## BeS in P42/mnm
DFT (r2SCAN) results
average vibrational frequency of the beryllium atoms: 497 cm-1
average vibrational frequency of the sulfur atoms: 288 cm-1

## C19H13NO in P-1
r2SCAN+rVV10 results
occupation n_2p per N atom: 3.3
centroid of the occupied N 2p PDOS (E_VBM = 0): -6.47 eV

## InSn4 in Cmmm
DFT (r2SCAN) results
atomic volume: 27.4 Å^3/atom

## Sr2Pd6InGe in C2/m
DFT (r2SCAN) results
modulus of the indium nuclear quadrupole coupling e²Qq/h: 470 MHz
frequency of the uppermost In NQR line: 78.4 MHz
Ge-site Vzz: -12.9 ×10²¹ V/m²
Ge-site field-gradient asymmetry parameter: 0.02
modulus of the germanium nuclear quadrupole coupling e²Qq/h: 61.1 MHz
frequency of the uppermost Ge NQR line: 10.2 MHz

## LaCuO in P4/nmm
HISS results
atomic volume: 20.4 Å^3/atom

## amorphous N54Si46 at 2.365 g/cm³
r2SCAN+rVV10 results
remark: a learned potential made the glass
E: 160.520 GPa
mean bond length ⟨d⟩: 1.790 Å
ΔEf: -0.867 eV per atom
scalar pressure: -7.903 GPa

## Rb2PtSe2 in Immm, +2.4% (100) biaxial strain
DFT (r2SCAN) results
longest Pt–neighbour distance in the first coordination sphere: 2.498 Å
out-of-plane strain normal to (100): -0.730 %

## Na2Cu2Si4O11·2H2O in P-1
DFT (r2SCAN) results
n-type DOS effective mass: 21 m_0
effective density of states in the conduction band at room temperature: 2.5e+21 cm^-3
energy offset of the next same-spin conduction band: 0.11 eV
mh*: 17 m_0
mdh*: 16 m_0
valence band effective density of states Nv at room temperature: 1.5e+21 cm^-3

## Rb3CoCl5 in I4/mcm
r2SCAN+U+rVV10 results
site-averaged Co spin moment (incl. induced contributions): 3 Bohr magnetons

## Sn2GeSi in Pmm2, -2.25% uniaxial strain along [010]
BLYP results
near-Fermi-level density of states (DOS, window half-width ≈ 0.2 eV): 0.108 states/eV per atom
energy relative to the unstrained structure: 3.424 meV atom⁻¹
σ (uniaxial, tension positive): -1.678 GPa

## Ag2SnSe2S in Cmc2_1, conduction-band electrons
HSE06 + spin-orbit coupling results
thermopower at room temperature for a doping level of 1e+18 cm⁻³: -224 μV/K
thermopower at room temperature for a doping level of 1e+19 cm⁻³: -79 μV/K
thermopower at room temperature for a doping level of 1e+20 cm⁻³: -23 μV/K

## Ni2RhGa in I-4m2
DFT (r2SCAN) results
ρ × λ (worst axis): 13.5 ×10⁻¹⁶ Ω m²
transport spin polarization Pt: 76 %

## Na2Ta2Se3S in P3m1, (0001) plane strained biaxially by +2%, remaining dimensions unchanged
DFT (r2SCAN) results
directional harmonic mean hole mass ⟨1/mh*⟩⁻¹: 0.662 m_0
energy relative to the unstrained structure: 9.751 meV atom⁻¹
average in-plane stress (tensile positive): 3.824 GPa

## Bi2MgVO6 in P2_1/c
r2SCAN+U results
modulus of the magnesium nuclear quadrupole coupling e²Qq/h: 6.69 MHz
frequency of the uppermost Mg NQR line: 1.94 MHz
V-site Vzz: -1.60 ×10²¹ V/m²
V-site field-gradient asymmetry parameter: 0.93
modulus of the vanadium nuclear quadrupole coupling e²Qq/h: 2.01 MHz
frequency of the uppermost V NQR line: 0.391 MHz

## BaLaRu2O6 in P4/mmm
PET-OMat-S (machine-learned potential) results
lowest zone-center optical phonon frequency (negative if imaginary): -45.49 cm-1

## AgTa(PO4)2 in C2/m
DFT (r2SCAN) results
avg. Bader charge (Ag): 0.73 e
avg. Bader charge (Ta): 3.17 e
avg. Bader charge (P): 3.90 e
avg. Bader charge (O): -1.46 e

## Fe2C, (010) film, about 10 Å thick, with Mn for the outermost Fe
DFT (PBEsol) results
remark: doubtful: differences from other cells or methods may come from unequal k-meshes, smearings or other settings
maximum site-projected spin moment: 3.254 Bohr magnetons

## InSiTe3 in C2/m, hole trapped by its own lattice distortion
r2SCAN+rVV10 results
remark: no self-trapped carrier was found
polaron binding energy: 0.00 eV

## Ba3CdTa2O9 in P-3m1, (01-12) surface, top layer a half layer of O, then BaTa, from the bulk band edges
DFT (r2SCAN) results
surface ionisation energy: 5.78 eV

## SrFeTeO6 in C2
r2SCAN+U results
elastic stiffness C46: -19.4 GPa

## BaAgCu2 in R-3m
hybrid DFT (HSE06) results
remark: without LO-TO splitting
highest optical phonon frequency at Γ: 171 cm-1

## alpha-cristobalite GeO2 in P4_12_12, fluorine at the oxygen position
r2SCAN with HSE06 band edges results
photoluminescence linewidth at room temperature for recombination of a valence-band hole with the defect in charge state -1: 0.79 eV

## tungstenite (WS2) in P6_3/mmc, vacancy on the tungsten sublattice
hybrid DFT (HSE06) results
remark: v_W(-3) may not be converged
spin magnetic moment in the -3 charge state: 1 Bohr magnetons

## NbTi2SiC4 in P3m1
r2SCAN+SOC results
near-Fermi-level density of states (DOS, window half-width ≈ 0.2 eV): 0.441 states/eV per atom

## KGeNbO5 in C2/c
DFT (r2SCAN) results
calculated smallest direct gap: 3.44 eV

## Y3In3HfSe8 in R-3m
r2SCAN+rVV10 results
avg. Bader charge (Y): 1.93 e
avg. Bader charge (In): 0.68 e
avg. Bader charge (Hf): 2.10 e
avg. Bader charge (Se): -1.24 e

## Y2Ir4SnGe3 in P-4m2
DFT (r2SCAN) results
interband ε2 averaged over 800–2500 nm: 32

## La3YO6 in R-3
DFT (r2SCAN) results
average atomic basin volume of lanthanum from Bader analysis: 20.0 Å³
average atomic basin volume of yttrium from Bader analysis: 12.7 Å³
average atomic basin volume of oxygen from Bader analysis: 17.1 Å³

## InSb3F18 in P-3c1
r2SCAN+rVV10 results
single-axis rms displacement u_rms (In, 298 K): 0.107 Å
single-axis rms displacement u_rms (Sb, 298 K): 0.107 Å
single-axis rms displacement u_rms (F, 298 K): 0.141 Å

## alpha-quartz SiO2 in P3221, N on O's site next to interstitial Li
DFT (r2SCAN) results
association energy for N_O^0 + Li_i^+ → (N_O-Li_i)^+ (> 0 is attractive): 0.15 eV
association energy for N_O^- + Li_i^+ → (N_O-Li_i)^0 (> 0 is attractive): 1.54 eV

## K2CrVN4 in I-4
DFT (r2SCAN) results
shortest Cr–N distance: 1.75 Å
shortest V–N distance: 1.80 Å
shortest K–N distance: 2.94 Å

## α-GaO(OH) in Pnma
DFT (r2SCAN) results
formation energy relative to the convex hull: 0.0 meV atom⁻¹
E_coh per atom: 4.44 eV per atom
density ρ: 5.20 g/cm^3
measured: density = 5.23 g/cm³ (orthorhombic, 298 K)